DFT results

When Sc$_4$As$_3$S (space group Cmmm, no. 65) is calculated with r2SCAN, the unscreened free-carrier plasma energy ħω_p is 3.90 eV, the lowest plasmon excitation energy is 17.91 eV, the solar absorptance of an opaque sample is 61 %, the daylight transmittance of a 10 nm film is 39 %, the width of the hyperbolic frequency range is 0.00 eV and the mean ε2 over 800–2500 nm (interband only, no Drude term) is 3.8.

When CsPdHg$_3$ (space group Pm$\bar{3}$m, no. 221) is calculated with r2SCAN, the unscreened free-carrier plasma energy ħω_p is 4.65 eV, the Q$_{LSP}$ (−ε′/ε″) at 633 nm is 0.33, the solar absorptance of an opaque sample is 43 %, the daylight transmittance of a 10 nm film is 55 % and the mean ε2 over 800–2500 nm (interband only, no Drude term) is 12.

We ran r2SCAN on ordered Hf$_{1.5}$Zr$_{1.5}$In (space group Pmmm, no. 47) and found that its unscreened free-carrier plasma energy ħω_p is 3.43 eV, its minimum unscreened plasma energy over polarizations is 3.31 eV, its lowest plasmon excitation energy is 14.83 eV, its Q$_{LSP}$ (−ε′/ε″) at 633 nm is 0.26, its solar absorptance of an opaque sample is 38 % and its daylight transmittance of a 10 nm film is 24 %.

When VW$_2$Ir$_3$ (space group Pmmm, no. 47) is calculated with r2SCAN, the unscreened free-carrier plasma energy ħω_p is 6.60 eV, the minimum unscreened plasma energy over polarizations is 6.31 eV, the solar absorptance of an opaque sample is 38 %, the daylight transmittance of a 10 nm film is 13 %, the width of the hyperbolic frequency range is 0.00 eV and the mean ε2 over 800–2500 nm (interband only, no Drude term) is 23.

When BiPt$_2$Se$_3$ (space group P$\bar{3}$m1, no. 164) is calculated with r²SCAN+rVV10, the unscreened free-carrier plasma energy ħω_p is 4.58 eV, the minimum unscreened plasma energy over polarizations is 4.38 eV, the lowest plasmon excitation energy is 19.73 eV, the Q$_{LSP}$ (−ε′/ε″) at 633 nm is 0.06, the solar absorptance of an opaque sample is 38 % and the daylight transmittance of a 10 nm film is 28 %.

We ran r2SCAN on Ir$_6$InB$_5$ (space group C2/m, no. 12) and found that its unscreened free-carrier plasma energy ħω_p is 3.20 eV, its minimum unscreened plasma energy over polarizations is 3.09 eV, its lowest plasmon excitation energy is 23.78 eV, its solar absorptance of an opaque sample is 47 %, its daylight transmittance of a 10 nm film is 23 % and its width of the hyperbolic frequency range is 0.00 eV.

When C15 Laves phase CeMg2 (space group Fd-3m) is calculated with r2SCAN, the unscreened free-carrier plasma energy ħω_p is 2.76 eV, the minimum unscreened plasma energy over polarizations is 2.53 eV, the lowest plasmon excitation energy is 10.80 eV, the Q$_{LSP}$ (−ε′/ε″) at 633 nm is 0.81, the solar absorptance of an opaque sample is 34 % and the daylight transmittance of a 10 nm film is 34 %.

We ran r2SCAN on Ti$_2$Ni$_2$Cu (space group P4/mbm, no. 127) and found that its unscreened free-carrier plasma energy ħω_p is 3.60 eV, its minimum unscreened plasma energy over polarizations is 3.00 eV, its lowest plasmon excitation energy is 14.49 eV, its solar absorptance of an opaque sample is 42 %, its daylight transmittance of a 10 nm film is 18 % and its width of the hyperbolic frequency range is 0.00 eV.

We ran r2SCAN on SrRuAgP (space group P4/nmm, no. 129) and found that its unscreened free-carrier plasma energy ħω_p is 3.77 eV, its minimum unscreened plasma energy over polarizations is 2.34 eV, its lowest plasmon excitation energy is 12.82 eV, its Q$_{LSP}$ (−ε′/ε″) at 633 nm is 0.21, its solar absorptance of an opaque sample is 50 % and its daylight transmittance of a 10 nm film is 41 %.

When Ti$_6$CO$_2$N$_3$ (space group C2/m, no. 12) is calculated with r2SCAN, the unscreened free-carrier plasma energy ħω_p is 4.16 eV, the minimum unscreened plasma energy over polarizations is 3.09 eV, the lowest plasmon excitation energy is 12.43 eV, the Q$_{LSP}$ (−ε′/ε″) at 633 nm is 1.3, the solar absorptance of an opaque sample is 31 % and the daylight transmittance of a 10 nm film is 46 %.

When ScMg2Cu3 (space group P4/mmm) is calculated with r2SCAN, the unscreened free-carrier plasma energy ħω_p is 6.00 eV, the minimum unscreened plasma energy over polarizations is 5.72 eV, the lowest plasmon excitation energy is 12.72 eV, the Q$_{LSP}$ (−ε′/ε″) at 633 nm is 1.0, the solar absorptance of an opaque sample is 27 % and the daylight transmittance of a 10 nm film is 36 %.

We ran r2SCAN on NdIr$_2$Ge$_2$ (space group P4/nmm, no. 129) and found that its unscreened free-carrier plasma energy ħω_p is 3.96 eV, its minimum unscreened plasma energy over polarizations is 2.11 eV, its lowest plasmon excitation energy is 18.29 eV, its solar absorptance of an opaque sample is 45 %, its daylight transmittance of a 10 nm film is 28 % and its width of the hyperbolic frequency range is 0.00 eV.

We ran r2SCAN on CaRuPF (space group P4/nmm) and found that its unscreened free-carrier plasma energy ħω_p is 2.75 eV, its minimum unscreened plasma energy over polarizations is 0.19 eV, its lowest plasmon excitation energy is 4.56 eV, its width of the transparency window above the plasmon is 0.00 eV, its solar absorptance of an opaque sample is 63 % and its daylight transmittance of a 10 nm film is 30 %.

When Pd$_6$Cu$_5$P (space group Immm, no. 71) is calculated with r2SCAN, the unscreened free-carrier plasma energy ħω_p is 4.69 eV, the minimum unscreened plasma energy over polarizations is 4.23 eV, the Q$_{LSP}$ (−ε′/ε″) at 633 nm is 0.46, the solar absorptance of an opaque sample is 36 %, the daylight transmittance of a 10 nm film is 28 % and the width of the hyperbolic frequency range is 0.00 eV.

When Mg$_4$PtAg (space group C2/m, no. 12) is calculated with r2SCAN, the unscreened free-carrier plasma energy ħω_p is 6.57 eV, the minimum unscreened plasma energy over polarizations is 5.96 eV, the lowest plasmon excitation energy is 10.96 eV, the Q$_{LSP}$ (−ε′/ε″) at 633 nm is 0.70, the solar absorptance of an opaque sample is 26 % and the daylight transmittance of a 10 nm film is 25 %.

We ran r2SCAN on HfPdGa (space group P$\bar{6}$2m, no. 189) and found that its unscreened free-carrier plasma energy ħω_p is 2.87 eV, its minimum unscreened plasma energy over polarizations is 0.87 eV, its lowest plasmon excitation energy is 14.30 eV, its solar absorptance of an opaque sample is 46 %, its daylight transmittance of a 10 nm film is 17 % and its width of the hyperbolic frequency range is 0.39 eV.

We ran r2SCAN on Ca2RhCuSn4 (space group Amm2) and found that its unscreened free-carrier plasma energy ħω_p is 4.37 eV, its minimum unscreened plasma energy over polarizations is 4.26 eV, its lowest plasmon excitation energy is 13.12 eV, its solar absorptance of an opaque sample is 44 %, its daylight transmittance of a 10 nm film is 27 % and its width of the hyperbolic frequency range is 0.00 eV.

When Zr$_2$Cu$_2$Al$_3$ (space group Cmcm, no. 63) is calculated with r2SCAN, the unscreened free-carrier plasma energy ħω_p is 2.99 eV, the minimum unscreened plasma energy over polarizations is 2.70 eV, the lowest plasmon excitation energy is 15.35 eV, the Q$_{LSP}$ (−ε′/ε″) at 633 nm is 0.14, the solar absorptance of an opaque sample is 44 % and the daylight transmittance of a 10 nm film is 29 %.

We ran r²SCAN+rVV10 on Ba2AuAl (space group R3m) and found that its unscreened free-carrier plasma energy ħω_p is 2.73 eV, its minimum unscreened plasma energy over polarizations is 1.92 eV, its lowest plasmon excitation energy is 7.52 eV, its Q$_{LSP}$ (−ε′/ε″) at 633 nm is 0.98, its solar absorptance of an opaque sample is 42 % and its daylight transmittance of a 10 nm film is 52 %.

When BaAg$_2$BiSb (space group P4/nmm, no. 129) is calculated with r²SCAN+rVV10, the unscreened free-carrier plasma energy ħω_p is 4.17 eV, the minimum unscreened plasma energy over polarizations is 1.35 eV, the lowest plasmon excitation energy is 1.67 eV, the width of the transparency window above the plasmon is 0.00 eV, the solar absorptance of an opaque sample is 50 % and the daylight transmittance of a 10 nm film is 30 %.

We ran r2SCAN on CaY$_2$MgAu$_4$ (space group R$\bar{3}$m, no. 166) and found that its unscreened free-carrier plasma energy ħω_p is 4.78 eV, its minimum unscreened plasma energy over polarizations is 4.68 eV, its lowest plasmon excitation energy is 11.61 eV, its Q$_{LSP}$ (−ε′/ε″) at 633 nm is 1.2, its solar absorptance of an opaque sample is 31 % and its daylight transmittance of a 10 nm film is 53 %.

When BaZn6Ga12 (space group R-3m) is calculated with r2SCAN, the unscreened free-carrier plasma energy ħω_p is 5.29 eV, the minimum unscreened plasma energy over polarizations is 5.05 eV, the lowest plasmon excitation energy is 12.58 eV, the Q$_{LSP}$ (−ε′/ε″) at 633 nm is 1.4, the solar absorptance of an opaque sample is 17 % and the daylight transmittance of a 10 nm film is 13 %.

When Y3Mg2Ru (space group Cmmm) is calculated with r2SCAN, the unscreened free-carrier plasma energy ħω_p is 2.64 eV, the minimum unscreened plasma energy over polarizations is 2.40 eV, the lowest plasmon excitation energy is 11.49 eV, the solar absorptance of an opaque sample is 44 %, the daylight transmittance of a 10 nm film is 25 % and the width of the hyperbolic frequency range is 0.00 eV.

We ran r2SCAN on Y$_2$Pd$_3$PtIn$_2$ (space group P3m1, no. 156) and found that its unscreened free-carrier plasma energy ħω_p is 4.90 eV, its minimum unscreened plasma energy over polarizations is 3.79 eV, its lowest plasmon excitation energy is 11.88 eV, its Q$_{LSP}$ (−ε′/ε″) at 633 nm is 0.54, its solar absorptance of an opaque sample is 38 % and its daylight transmittance of a 10 nm film is 44 %.

When BaLaPt$_2$Zn$_2$ (space group P$\bar{3}$m1, no. 164) is calculated with r2SCAN, the unscreened free-carrier plasma energy ħω_p is 4.24 eV, the minimum unscreened plasma energy over polarizations is 2.80 eV, the lowest plasmon excitation energy is 8.01 eV, the Q$_{LSP}$ (−ε′/ε″) at 633 nm is 0.72, the solar absorptance of an opaque sample is 42 % and the daylight transmittance of a 10 nm film is 42 %.

We ran r2SCAN on Ba$_2$RhPdGe (space group P4/nmm, no. 129) and found that its unscreened free-carrier plasma energy ħω_p is 2.27 eV, its minimum unscreened plasma energy over polarizations is 1.24 eV, its lowest plasmon excitation energy is 8.99 eV, its solar absorptance of an opaque sample is 55 %, its daylight transmittance of a 10 nm film is 38 % and its width of the hyperbolic frequency range is 0.00 eV.

When HoPdIn (space group P$\bar{6}$2m, no. 189) is calculated with r2SCAN, the unscreened free-carrier plasma energy ħω_p is 3.87 eV, the minimum unscreened plasma energy over polarizations is 3.03 eV, the solar absorptance of an opaque sample is 44 %, the daylight transmittance of a 10 nm film is 27 % and the mean ε2 over 800–2500 nm (interband only, no Drude term) is 27.

When W$_2$CuP$_3$ (space group C2/m, no. 12) is calculated with r2SCAN, the unscreened free-carrier plasma energy ħω_p is 2.75 eV, the minimum unscreened plasma energy over polarizations is 2.53 eV, the lowest plasmon excitation energy is 22.20 eV, the solar absorptance of an opaque sample is 46 %, the daylight transmittance of a 10 nm film is 26 % and the width of the hyperbolic frequency range is 0.00 eV.

We ran r2SCAN on Zr$_6$AgAs$_2$ (space group P$\bar{6}$2m, no. 189) and found that its unscreened free-carrier plasma energy ħω_p is 3.08 eV, its minimum unscreened plasma energy over polarizations is 2.19 eV, its lowest plasmon excitation energy is 17.09 eV, its solar absorptance of an opaque sample is 44 %, its daylight transmittance of a 10 nm film is 22 % and its width of the hyperbolic frequency range is 0.00 eV.

When Ag$_5$Au$_2$Zn (space group Pbam, no. 55) is calculated with r2SCAN, the unscreened free-carrier plasma energy ħω_p is 7.72 eV, the minimum unscreened plasma energy over polarizations is 7.40 eV, the Q$_{LSP}$ (−ε′/ε″) at 633 nm is 5.5, the solar absorptance of an opaque sample is 13 %, the daylight transmittance of a 10 nm film is 48 % and the width of the hyperbolic frequency range is 0.00 eV.

When IrAl$_5$ (space group I4/mcm, no. 140) is calculated with r2SCAN, the unscreened free-carrier plasma energy ħω_p is 2.60 eV, the minimum unscreened plasma energy over polarizations is 2.47 eV, the lowest plasmon excitation energy is 18.20 eV, the solar absorptance of an opaque sample is 48 %, the daylight transmittance of a 10 nm film is 18 % and the width of the hyperbolic frequency range is 0.00 eV.

When MgIr$_2$Ga (space group Fm$\bar{3}$m, no. 225) is calculated with r2SCAN, the unscreened free-carrier plasma energy ħω_p is 7.04 eV, the lowest plasmon excitation energy is 19.59 eV, the solar absorptance of an opaque sample is 39 %, the daylight transmittance of a 10 nm film is 32 % and the mean ε2 over 800–2500 nm (interband only, no Drude term) is 7.5.